Simulation summary

Within PET-OMat-S (machine-learned potential), orthorhombic NbZr2N3 in Immm is found to have a volume of the conventional unit cell (12 atoms) of 141.0 Å³. trigonal Ga2Zn4Ca3Sr3 in P3m1 was studied in r2SCAN, where its volume of the unit cell (12 atoms) equals 321.9 Å³. cubic AlEr3N in Pm-3m was studied in PBEsol, where its unit-cell volume equals 105.1 Å³ and its number of atoms in the cell equals 5. Within r²SCAN+rVV10, hexagonal Ca3As2P in P-62m is found to have a volume of the unit cell of 303.0 Å³ and a number of formula units Z of 2. cubic Ir3CoTi4As4 in P-43m was studied in HSE06, where its conventional cell volume equals 194.5 Å³ and its number of atoms in the cell equals 12. Within r2SCAN, tetragonal InZn2NaTe4 in I-42m is found to have a conventional cell volume (Z = 2) of 527.4 Å³ and a volume per atom of 32.96 Å³. trigonal Fe2O7C2 in P321 was studied in r²SCAN+U, where its cell volume (33 atoms) equals 591.4 Å³. Within LDA, hexagonal In3AgIrTi3 in P-6 is found to have a unit cell volume of 140.2 Å³ and a number of atoms in the cell of 8.